GaNi (R-3m, No. 166) / PET-OMAD-S (machine-learned potential) / average linear CTE at room temperature 22.38 ×10⁻⁶ K⁻¹ / macroscopic Grüneisen parameter at room temperature 3.088 / C_P(T = 300 K) 50.48 J/(mol K) / absolute entropy at 298.15 K 73.80 J/(mol K) [measured: GaNi (Pm-3m): linear thermal expansion coefficient 15.7 10⁻⁶/K (293 K, provisional recommended values)]
In4SbN3 (P-43m) / PET-OMAD-S (machine-learned potential) / average linear CTE at room temperature 5.054 ×10⁻⁶ K⁻¹ / macroscopic Grüneisen parameter at room temperature 0.764 / C_P(T = 300 K) 174.16 J/(mol K) / absolute entropy at 298.15 K 239.12 J/(mol K)
rock-salt AgBr (Fm-3m), at 4 GPa / PBEsol / average linear CTE at room temperature 17.37 ×10⁻⁶ K⁻¹ / macroscopic Grüneisen parameter at room temperature 2.012 / C_P(T = 300 K) 50.48 J/(mol K) / absolute entropy at 298.15 K 96.88 J/(mol K) [measured: AgBr (Fm-3m) at ambient pressure: linear thermal expansion coefficient 33.8 10⁻⁶/K (single crystal, 300 K), Grüneisen parameter 2.05 (298 K); AgBr (bromargyrite, Fm-3m) at ambient pressure: standard entropy 107.1 J/(mol K) (298 K); AgBr (rock salt, Fm-3m) at ambient pressure: heat capacity 52.52 J/(mol K) (single crystal, 300 K)]
BeH2 (P3121, No. 152) / PET-OMAD-S (machine-learned potential) (remark: doubtful) / average linear CTE at room temperature 16.45 ×10⁻⁶ K⁻¹ / linear thermal expansion coefficient perpendicular to the c axis at room temperature 33.83 ×10⁻⁶ K⁻¹ / α_c at room temperature -18.33 ×10⁻⁶ K⁻¹ / macroscopic Grüneisen parameter at room temperature 0.585 / C_P(T = 300 K) 31.95 J/(mol K) / absolute entropy at 298.15 K 23.823 J/(mol K) [measured: BeH2 (phase not stated): standard entropy 17.6 J/(mol K) (298 K)]